1. Y5Cu4Sb3 (P-3m1), compare: mixture: PBEsol against the same mixture relaxed again formation energy with respect to competing phases (PBEsol) 51 meV/atom
2. CrSi2-type tantalum digermanide, compare: mixture: PBEsol against the same mixture relaxed again formation energy with respect to competing phases (PBEsol) -91 meV/atom